tetragonal GeP by HSE => D(E) averaged from about 0.4 eV below to about 0.4 eV above EF 0.177 states/eV per atom
cubic Ni4CuIn (F-43m) by vdW-DF (remark: not the ground state; doubtful) => D(E) averaged from about 0.4 eV below to about 0.4 eV above EF 0.980 states/eV per atom
orthorhombic MoIr2 (Pnma) by r²SCAN => D(E) averaged from about 0.4 eV below to about 0.4 eV above EF 0.512 states/eV per atom
Au8Ag3 (C2/m), +1.5% biaxial strain in the (001) plane by r²SCAN+SOC (remark: doubtful: the k-mesh, or the interpolation on it, may be too coarse) => D(E) averaged from about 0.4 eV below to about 0.4 eV above EF 0.264 states/eV per atom
monoclinic Sn2Si7C3 (Cm) by r²SCAN => D(E) averaged from about 0.4 eV below to about 0.4 eV above EF 0.153 states/eV per atom
SnPtSe4 (P-3m1), Ga substituting for Sn, 1 in 4 by optB88-vdW => D(E) averaged from about 0.4 eV below to about 0.4 eV above EF 0.246 states/eV per atom
hexagonal NbMo2AlC2 (P6_3/mmc) by DFT-LDA => D(E) averaged from about 0.4 eV below to about 0.4 eV above EF 0.528 states/eV per atom
Ba4In2O (P21/m), neutral N interstitial, 28-atom cell by HSE => D(E) averaged from about 0.4 eV below to about 0.4 eV above EF 0.534 states/eV per atom